Simulation summary

Calculations on InLuSn2 in P4/nmm with HSE06 hybrid DFT yield a calculated electronic band gap of 0.00 eV. With DD-PBE0, we obtain for RbCoC4O4 in I-4 a calculated electronic band gap of 6.66 eV.